First-principles data

DFT-r2SCAN gives BS₂Se₃Y₆ [C2/m, monoclinic] a principal EFG component V_zz at the B site of -0.04 ×10²¹ V/m², an EFG asymmetry (B) of 0.39, a size of the B NMR quadrupolar coupling C_Q of 0.041 MHz, a highest pure quadrupole resonance frequency of boron of 0.021 MHz, a principal EFG component V_zz at the S site of -0.29 ×10²¹ V/m² and an EFG asymmetry (S) of 0.12.
r2SCAN+rVV10 and r2SCAN gives SiS [Cmc21] a C11 of 181 GPa, a C12 of 15.5 GPa, a C13 of 2.9 GPa, a C22 of 26.4 GPa, a C23 of 7.2 GPa and a C33 of 101 GPa.
DFT-r2SCAN predicts that Sb2O5 [C2/c] has a Fröhlich coupling constant α for electrons of 1.05, a polaronic binding energy of a conduction electron of 72 meV, an electron polaron effective mass of 0.31 m_0 and a mean energy of the longitudinal polar phonons of 68 meV.
r2SCAN, from the Fermi surface predicts that Bi₂HTi [R3m, rhombohedral] has a ⟨ħω_p⟩ of 5.70 eV.
r2SCAN with HSE06 band edges gives Si on Ga's site in spinel ZnGa2O4 [Fd-3m] (in the growth that favours it most) (remark: further charges may be stable) a formation energy with the Fermi level at midgap of -0.68 eV.
r2SCAN+rVV10 and r2SCAN gives Ba2YInTe5 [Cmc21] a largest thickness-shear coupling k² of 0.9 %, a maximum e_31,f of 0.28 C/m² and an energy harvesting figure of merit in the optimum orientation of 0.64 GPa.
r2SCAN+rVV10 predicts that ordered CaTe₀.₂Se₀.₈ [I4/m, tetragonal] (at 600 K) has a lattice thermal conductivity (κ_l) along [100] of 3.8 W/mK, a b-axis lattice thermal conductivity of 3.8 W/mK and a LTC along the c-axis of 4.3 W/mK.
r2SCAN shifted to the HSE06 gap predicts that CuS₂SeTlZr [Cmcm, orthorhombic] has a theoretical absorption onset energy minus bandgap of 0.19 eV, a photon energy at which the direct absorption coefficient reaches 10 μm⁻¹ of 2.50 eV, a 589 nm absorption coefficient due to k-conserving transitions of 6.7 per μm and a photovoltaic efficiency limit of a 0.5 μm film from direct optical transitions of 26.8 %.